Calculations on AlLiNa2P2 (Cmce, #64) with r2SCAN yield a quadrupole coupling size (Al) of 0.674 MHz and a highest NQR line (Al) of 0.197 MHz. Calculations on GaTa2C (R-3m, #166) with r2SCAN yield a quadrupole coupling size (Ga) of 61.1 MHz, a highest NQR line (Ga) of 30.5 MHz, a field gradient Vzz (C) of 0.28 ×10²¹ V/m² and a field gradient's asymmetry (C) of 0.01. Calculations on AlGa2Pd8 (C2/m, #12) with r2SCAN yield a quadrupole coupling size (Al) of 5.55 MHz and a highest NQR line (Al) of 1.66 MHz. With r2SCAN+rVV10, we obtain for InZnLaSe3 (Cmcm, #63) a quadrupole coupling size (Zn) of 10.1 MHz, a highest NQR line (Zn) of 3.02 MHz, a field gradient Vzz (In) of -1.82 ×10²¹ V/m², a field gradient's asymmetry (In) of 0.37, a quadrupole coupling size (In) of 33.9 MHz and a highest NQR line (In) of 5.59 MHz. Calculations on CrInO4 (Cmcm, #63) with r2SCAN+U yield a quadrupole coupling size (Cr) of 25.4 MHz and a highest NQR line (Cr) of 12.8 MHz. With r2SCAN+rVV10, we obtain for InBiTl2I6 (R3, #146) a quadrupole coupling size (In) of 15.3 MHz and a highest NQR line (In) of 2.56 MHz. With r2SCAN, we obtain for BaPd2Ge (Cmcm) a quadrupole coupling size (Pd) of 172 MHz, a highest NQR line (Pd) of 51.0 MHz, a field gradient Vzz (Ge) of 3.83 ×10²¹ V/m², a field gradient's asymmetry (Ge) of 0.22, a quadrupole coupling size (Ge) of 18.2 MHz and a highest NQR line (Ge) of 3.02 MHz. Calculations on (C2H6OS)(CHBr3) (Cc) with r2SCAN+rVV10 yield a quadrupole coupling size (S) of 33.1 MHz and a highest NQR line (S) of 16.8 MHz. With r2SCAN, we obtain for Ag2(NO3)Br (Pnma) a quadrupole coupling size (Br) of 32.5 MHz and a highest NQR line (Br) of 18.1 MHz. With r2SCAN+rVV10, we obtain for C22H14Br2F4N6O2Zn (C2, #5) a quadrupole coupling size (O) of 9.56 MHz, a highest NQR line (O) of 2.86 MHz, a field gradient Vzz (Br) of 24.2 ×10²¹ V/m², a field gradient's asymmetry (Br) of 0.06, a quadrupole coupling size (Br) of 181 MHz and a highest NQR line (Br) of 90.5 MHz. Calculations on CuPt2Mg (I4/mmm, #139) with r2SCAN yield a quadrupole coupling size (Cu) of 10.3 MHz and a highest NQR line (Cu) of 5.13 MHz. Calculations on RuCaO3 (Pnma, #62) with r2SCAN yield a quadrupole coupling size (Ru) of 25.8 MHz and a highest NQR line (Ru) of 7.20 MHz.